{"formula": "Rb2Sc2Sb2S", "sg": "I4/mmm, no. 139", "xc": "GGA-PBEsol", "unit-cell volume (Z = 2) [Å³]": 433.8}
{"formula": "CsRbH2Se2", "sg": "P1", "xc": "r2SCAN meta-GGA", "conventional cell volume [Å³]": 192.4, "number of atoms in the cell": 6}
{"formula": "Ba6Pd3O", "sg": "Cmc2_1, no. 36", "xc": "r2SCAN meta-GGA", "unit cell volume (40 atoms) [Å³]": 1485}
{"formula": "TiTaC2", "sg": "P4/mmm, no. 123", "xc": "PW91", "volume of the conventional unit cell [Å³]": 42.99, "number of formula units Z": 1, "volume per atom [Å³]": 10.75}
{"formula": "ordered AlP0.5Sb0.5", "sg": "R3m, no. 160", "xc": "r2SCAN meta-GGA", "unit cell volume (hexagonal axes, 24 atoms) [Å³]": 594.5}
{"formula": "Ge5Si", "sg": "P3m1, no. 156", "xc": "SevenNet-l3i5 (machine-learned potential)", "volume of the conventional unit cell (6 atoms) [Å³]": 138.5}
{"formula": "Al17O21N3", "sg": "P1, no. 1", "xc": "r2SCANh", "unit cell volume (41 atoms) [Å³]": 372.3}
{"formula": "KSr2Ca2Pt4Zn2P6", "sg": "P-3m1, no. 164", "xc": "r2SCAN meta-GGA", "conventional cell volume [Å³]": 359.7, "number of atoms in the cell": 17}
{"formula": "RbMgPO4", "sg": "Pna2_1, no. 33", "xc": "r2SCAN meta-GGA", "unit cell volume (Z = 4) [Å³]": 445.2}
{"formula": "Li4RaB2N4", "sg": "C2/c, no. 15", "xc": "r2SCAN meta-GGA", "unit cell volume [Å³]": 521.8, "number of atoms in the cell": 44, "volume per atom [Å³]": 11.86}
{"formula": "GaAl2N2As", "sg": "I-4m2", "xc": "MS1", "unit cell volume [Å³]": 171.0, "number of atoms in the cell": 12}
{"formula": "CoAgSi2", "sg": "Pmc2_1, no. 26", "xc": "GGA-PBE", "unit cell volume [Å³]": 115.2, "number of atoms in the cell": 8}